First-principles data

When YIn3Se6 in R3 is calculated with DFT (r2SCAN), the volume of the unit cell (hexagonal axes, 30 atoms) is 800.1 Å³ and the volume per atom is 26.67 Å³. We ran r2SCAN+rVV10 on PaCCl in P4/nmm, tetragonal and found that its volume of the unit cell is 109.0 Å³ and its number of formula units Z is 2. We ran DFT (r2SCAN) on LiTiPd₂ in Fm-3m, cubic and found that its volume of the unit cell is 229.9 Å³ and its number of atoms in the cell is 16. We ran DFT (r2SCAN) on ZrRuSe in P4/nmm, tetragonal and found that its volume of the unit cell (Z = 2) is 113.6 Å³.